DFT results

According to AM05, CsPbI3 (I4/mcm) has a unit cell volume (Z = 4) of 978.7 Å³.
According to r2SCAN, KNaBeGeCl6 (#146) has a volume of the conventional unit cell (hexagonal axes) of 840.4 Å³ and a number of formula units Z of 3.
According to r2SCAN, Nb2MoC3 (#194) has a unit cell volume of 130.8 Å³ and a number of formula units Z of 2.
According to PBEsol, Zr3NiO (Cmcm) has a cell volume of 312.5 Å³, a number of formula units Z of 4 and a volume per atom of 15.63 Å³.
According to WC, HfZr2SiO8 (#8) has a unit cell volume of 307.0 Å³ and a number of atoms in the cell of 24.
According to rSCAN, Pb3C2Ge (Cm) has a unit cell volume of 542.5 Å³ and a number of atoms in the cell of 24.
According to PBEsol, CaAu3Ni2 (P6/mmm) has a volume of the conventional unit cell (Z = 1) of 104.6 Å³ and a volume per atom of 17.44 Å³.
According to HSE06, SrGa2Al4 (Cmmm) has a cell volume of 280.4 Å³ and a number of formula units Z of 2.